With r2SCAN+rVV10, we obtain for CaZrO3(010) covered by Si3Ge(110) [diamond structure (100)], lattice match 2 a W_sep of 1.70 J/m2, a minimum interfacial distance of 1.66 Å and an interface dipole (ID) of 1.63 eV.
Calculations on F-43m BeS(110) on F-43m CdS(110) with r2SCAN+rVV10 yield a W_sep of 0.380 J/m2, a minimum interfacial distance of 2.13 Å and an interface dipole (ID) of 0.366 eV.